First-principles data

BaAg2HfSe4 (I222) by PBEsol => unit cell volume 430.7 Å³, number of atoms in the cell 16
HP-LaPdSn by r2SCAN => unit cell volume (Z = 3) 216.4 Å³
zinc-blende InAs (F-43m) by PBEsol => unit cell volume (Z = 4) 225.7 Å³, volume per atom 28.21 Å³
Al$_{2}$SeS (R3m) by SCAN+rVV10 (remark: doubtful: it relaxed to a cell whose proportions differ from the given one's by over 8%) => volume of the conventional unit cell (hexagonal axes) 259.4 Å³, number of formula units Z 3
HgBrCl (P21/c) by r2SCAN+rVV10 => volume of the conventional unit cell (Z = 4) 353.0 Å³, volume per atom 29.42 Å³
WMoSi$_{4}$ (C2/m) by MACE-MPA-0 (machine-learned potential) => cell volume V (12 atoms) 162.4 Å³
Na3Fe3TiO8 (P2/m) by r2SCAN+U => conventional cell volume 169.3 Å³, number of atoms in the cell 15
VTaMoRu (P4mm) by PBEsol => unit cell volume 59.10 Å³, number of formula units Z 1